r2SCAN+SOC predicts that FePdPt2 (P4/mmm, tetragonal) has a calculated E_g of 0.00 eV.
HSE06 hybrid DFT predicts that Sc4C3 (I-43d, cubic) has a calculated E_g of 0.97 eV.
HSE06 hybrid DFT gives Na3Fe2Se4 (Pnma, orthorhombic) a calculated E_g of 2.33 eV.
r2SCAN+rVV10 gives PbUSn2S6 (R3, rhombohedral) a calculated E_g of 0.55 eV.
HSE06 hybrid DFT gives NiS2F2 (P-1, triclinic) a calculated E_g of 0.00 eV.
HSE06 hybrid DFT gives C12H20BPSi (P21) a calculated E_g of 5.19 eV.
r2SCAN+rVV10 gives HfNbTe4 (P2/m, monoclinic) a calculated E_g of 0.00 eV.
HISS gives InGaSe2 (R-3m) a calculated E_g of 0.00 eV.
HSE06 hybrid DFT gives wolframite-type InVO4 (at 3 GPa) a calculated E_g of 3.07 eV.
HSE06 hybrid DFT gives MgTi2O4 (P1, triclinic) a calculated E_g of 1.80 eV.
HSE06 hybrid DFT gives C4H11NO2S (Pmn21, orthorhombic) a calculated E_g of 7.70 eV.
r2SCAN meta-GGA gives AgCd2AlO4 (I-42m, tetragonal) a calculated E_g of 0.27 eV.